[LDA] K3RbTl4S4 (P3m1): ΔE_f = -0.80 eV per atom
[r²SCAN+rVV10] CuRh2Se4 (Fd-3m): ΔE_f = -0.48 eV per atom
[r2SCAN] TiAgSn (P6_3/mmc): ΔE_f = -0.08 eV per atom
[optB88-vdW] A15 vanadium-gallium: ΔE_f = -0.15 eV per atom